When Ga at the Si position adjacent to S at the C position in 4H-silicon carbide is calculated with hybrid DFT (HSE06) (remark: shallow levels aren't counted), the highest stable charge is 1 e and the lowest stable charge is 0 e.